Computed values

SrTiAsF (P4/nmm, tetragonal) by DFT (r2SCAN) → plasma frequency ωp 1.95 eV, r.m.s. Fermi speed 3.81 ×10⁵ m/s, electrical resistivity times electron MFP 52.4 ×10⁻¹⁶ Ω m², minimum unscreened plasma frequency 0.14 eV, maximum Drude plasma frequency 2.38 eV, ρ × λ (best axis) 35.0 ×10⁻¹⁶ Ω m²
ScPd2Ga2 (Pmmn) by DFT (r2SCAN) → plasma frequency ωp 4.64 eV, r.m.s. Fermi speed 5.19 ×10⁵ m/s, electrical resistivity times electron MFP 12.4 ×10⁻¹⁶ Ω m², minimum unscreened plasma frequency 3.71 eV, maximum Drude plasma frequency 5.10 eV, ρ × λ (best axis) 10.4 ×10⁻¹⁶ Ω m²
Li2Ag2Al (C2/m) by DFT (r2SCAN) → plasma frequency ωp 7.61 eV, r.m.s. Fermi speed 10.4 ×10⁵ m/s, electrical resistivity times electron MFP 9.23 ×10⁻¹⁶ Ω m², minimum unscreened plasma frequency 6.38 eV, maximum Drude plasma frequency 8.17 eV, ρ × λ (best axis) 8.28 ×10⁻¹⁶ Ω m²
Fe2RhIr9 (P4/mmm) by DFT (r2SCAN) → plasma frequency ωp 3.90 eV, r.m.s. Fermi speed 3.02 ×10⁵ m/s, electrical resistivity times electron MFP 11.1 ×10⁻¹⁶ Ω m², minimum unscreened plasma frequency 3.49 eV, maximum Drude plasma frequency 4.10 eV, ρ × λ (best axis) 10.1 ×10⁻¹⁶ Ω m²
La2CuSi (P2_1/m, monoclinic) by DFT (r2SCAN) → plasma frequency ωp 2.36 eV, r.m.s. Fermi speed 2.63 ×10⁵ m/s, electrical resistivity times electron MFP 25.0 ×10⁻¹⁶ Ω m², minimum unscreened plasma frequency 2.13 eV, maximum Drude plasma frequency 2.65 eV, ρ × λ (best axis) 20.0 ×10⁻¹⁶ Ω m²
Sc3RuGa2 (P4/mmm, tetragonal) by DFT (r2SCAN) → plasma frequency ωp 3.87 eV, r.m.s. Fermi speed 4.90 ×10⁵ m/s, electrical resistivity times electron MFP 18.4 ×10⁻¹⁶ Ω m², minimum unscreened plasma frequency 3.83 eV, maximum Drude plasma frequency 3.89 eV, ρ × λ (best axis) 18.2 ×10⁻¹⁶ Ω m²
Sc2HfRu3Si3 (Amm2, orthorhombic) by DFT (r2SCAN) → plasma frequency ωp 3.27 eV, r.m.s. Fermi speed 5.03 ×10⁵ m/s, electrical resistivity times electron MFP 23.9 ×10⁻¹⁶ Ω m², minimum unscreened plasma frequency 1.49 eV, maximum Drude plasma frequency 5.23 eV, ρ × λ (best axis) 9.71 ×10⁻¹⁶ Ω m²
Zr5Si2Sb (I4/mcm, tetragonal) by DFT (r2SCAN) → plasma frequency ωp 2.45 eV, r.m.s. Fermi speed 2.33 ×10⁵ m/s, electrical resistivity times electron MFP 21.1 ×10⁻¹⁶ Ω m², minimum unscreened plasma frequency 2.30 eV, maximum Drude plasma frequency 2.71 eV, ρ × λ (best axis) 16.2 ×10⁻¹⁶ Ω m²
Ti2RuGe2 (P4/mbm, tetragonal) by DFT (r2SCAN) → plasma frequency ωp 2.41 eV, r.m.s. Fermi speed 2.79 ×10⁵ m/s, electrical resistivity times electron MFP 24.8 ×10⁻¹⁶ Ω m², minimum unscreened plasma frequency 2.05 eV, maximum Drude plasma frequency 2.99 eV, ρ × λ (best axis) 16.7 ×10⁻¹⁶ Ω m²
AgSb3S6 (P21/m) by DFT (r2SCAN) → plasma frequency ωp 1.56 eV, r.m.s. Fermi speed 2.25 ×10⁵ m/s, electrical resistivity times electron MFP 50.4 ×10⁻¹⁶ Ω m², minimum unscreened plasma frequency 0.90 eV, maximum Drude plasma frequency 2.29 eV, ρ × λ (best axis) 23.5 ×10⁻¹⁶ Ω m²
ZrZn2Sn (P4/mmm, tetragonal) by DFT (r2SCAN) → plasma frequency ωp 5.56 eV, r.m.s. Fermi speed 9.20 ×10⁵ m/s, electrical resistivity times electron MFP 15.5 ×10⁻¹⁶ Ω m², minimum unscreened plasma frequency 5.51 eV, maximum Drude plasma frequency 5.58 eV, ρ × λ (best axis) 15.3 ×10⁻¹⁶ Ω m²
Hf2ZrNi9 (P4/mmm, tetragonal) by DFT (r2SCAN) → plasma frequency ωp 2.35 eV, r.m.s. Fermi speed 3.92 ×10⁵ m/s, electrical resistivity times electron MFP 51.8 ×10⁻¹⁶ Ω m², minimum unscreened plasma frequency 2.34 eV, maximum Drude plasma frequency 2.36 eV, ρ × λ (best axis) 49.3 ×10⁻¹⁶ Ω m²
CoRu3Al4 (I4/mmm, tetragonal) by DFT (r2SCAN) → plasma frequency ωp 5.15 eV, r.m.s. Fermi speed 4.67 ×10⁵ m/s, electrical resistivity times electron MFP 9.92 ×10⁻¹⁶ Ω m², minimum unscreened plasma frequency 5.02 eV, maximum Drude plasma frequency 5.40 eV, ρ × λ (best axis) 9.24 ×10⁻¹⁶ Ω m²
Sc6Ag2CO (Fm-3m) by DFT (r2SCAN) → plasma frequency ωp 2.18 eV, r.m.s. Fermi speed 2.21 ×10⁵ m/s, electrical resistivity times electron MFP 24.5 ×10⁻¹⁶ Ω m², spin polarisation of the current -36 %
BaY2Ni4Ga2 (C2/m, monoclinic) by DFT (r2SCAN) → plasma frequency ωp 2.97 eV, r.m.s. Fermi speed 2.96 ×10⁵ m/s, electrical resistivity times electron MFP 19.6 ×10⁻¹⁶ Ω m², minimum unscreened plasma frequency 2.17 eV, maximum Drude plasma frequency 3.96 eV, ρ × λ (best axis) 12.3 ×10⁻¹⁶ Ω m²
Mg3PdAg2 (P4/mmm, tetragonal) by DFT (r2SCAN) → plasma frequency ωp 7.61 eV, r.m.s. Fermi speed 11.2 ×10⁵ m/s, electrical resistivity times electron MFP 9.91 ×10⁻¹⁶ Ω m², minimum unscreened plasma frequency 7.21 eV, maximum Drude plasma frequency 7.79 eV, ρ × λ (best axis) 9.32 ×10⁻¹⁶ Ω m²
HfMoN2 (Pnma, orthorhombic) by DFT (r2SCAN) → plasma frequency ωp 3.05 eV, r.m.s. Fermi speed 3.82 ×10⁵ m/s, electrical resistivity times electron MFP 23.3 ×10⁻¹⁶ Ω m², minimum unscreened plasma frequency 2.52 eV, maximum Drude plasma frequency 3.74 eV, ρ × λ (best axis) 17.2 ×10⁻¹⁶ Ω m²
MnAuZn2 (I4/mmm, tetragonal) by DFT (r2SCAN) → plasma frequency ωp 7.17 eV, r.m.s. Fermi speed 10.3 ×10⁵ m/s, electrical resistivity times electron MFP 10.9 ×10⁻¹⁶ Ω m², minimum unscreened plasma frequency 6.99 eV, maximum Drude plasma frequency 7.51 eV, ρ × λ (best axis) 9.91 ×10⁻¹⁶ Ω m²
CaCuAg (P21/c) by DFT (r2SCAN) → plasma frequency ωp 4.38 eV, r.m.s. Fermi speed 5.99 ×10⁵ m/s, electrical resistivity times electron MFP 16.2 ×10⁻¹⁶ Ω m², minimum unscreened plasma frequency 3.93 eV, maximum Drude plasma frequency 4.75 eV, ρ × λ (best axis) 13.5 ×10⁻¹⁶ Ω m²
CaMo6Se4S4 (P1, triclinic) by DFT (r2SCAN) → plasma frequency ωp 0.69 eV, r.m.s. Fermi speed 1.34 ×10⁵ m/s, electrical resistivity times electron MFP 153 ×10⁻¹⁶ Ω m², minimum unscreened plasma frequency 0.56 eV, maximum Drude plasma frequency 0.83 eV, ρ × λ (best axis) 109 ×10⁻¹⁶ Ω m²
TiCu2P2 (P6_3/mmc, hexagonal) by DFT (r2SCAN) → plasma frequency ωp 1.88 eV, r.m.s. Fermi speed 2.26 ×10⁵ m/s, electrical resistivity times electron MFP 33.3 ×10⁻¹⁶ Ω m², minimum unscreened plasma frequency 1.55 eV, maximum Drude plasma frequency 2.03 eV, ρ × λ (best axis) 27.3 ×10⁻¹⁶ Ω m²
La2Ir4GaP3 (P-4m2, tetragonal) by DFT (r2SCAN) → plasma frequency ωp 3.39 eV, r.m.s. Fermi speed 3.72 ×10⁵ m/s, electrical resistivity times electron MFP 17.1 ×10⁻¹⁶ Ω m², minimum unscreened plasma frequency 2.16 eV, maximum Drude plasma frequency 3.86 eV, ρ × λ (best axis) 13.4 ×10⁻¹⁶ Ω m²
TbPtGe (Pnma, orthorhombic) by DFT (r2SCAN) → plasma frequency ωp 3.99 eV, r.m.s. Fermi speed 5.35 ×10⁵ m/s, electrical resistivity times electron MFP 17.6 ×10⁻¹⁶ Ω m², minimum unscreened plasma frequency 3.46 eV, maximum Drude plasma frequency 4.82 eV, ρ × λ (best axis) 12.0 ×10⁻¹⁶ Ω m²
Ba3Pd4Zn4 (I-43m) by DFT (r2SCAN) → plasma frequency ωp 3.25 eV, r.m.s. Fermi speed 3.89 ×10⁵ m/s, electrical resistivity times electron MFP 20.1 ×10⁻¹⁶ Ω m²